Computed values

With PET-OMATPES (a learned potential that was trained on r2SCAN), at its own relaxed structure and not DFT's, we obtain for CrS in C2/c (remark: in space group P6_3/mmc) a cell volume V of 133.7 Å³ and a number of formula units Z of 4.

Calculations on trigonal ordered In0.25Ga0.75Se in No. 156 with PET-MAD-S 1.6+D3(BJ) (machine-learned potential) yield a volume of the conventional unit cell of 203.9 Å³ and a number of atoms in the cell of 8.

With HISS, we obtain for monoclinic Ba3SrHf2S8 in No. 5 a cell volume of 847.1 Å³ and a number of formula units Z of 2.

Calculations on orthorhombic Lu2Sc2Co in No. 57 with PBEsol yield a cell volume V (Z = 4) of 438.6 Å³.

Calculations on In4AlP5 in I-4m2 with PET-OMat-S (machine-learned potential) yield a cell volume of 503.6 Å³, a number of atoms in the cell of 20 and a volume per atom of 25.18 Å³.

Calculations on 2H-gallium monophosphide with PBEsol yield a cell volume (Z = 2) of 80.25 Å³.

With r2SCAN+U, we obtain for triclinic PdMoO4 in No. 2 a volume of the conventional unit cell (Z = 2) of 150.8 Å³.

Calculations on D-type dierbium trisulfide with SCAN yield a volume of the unit cell of 684.3 Å³ and a number of atoms in the cell of 30.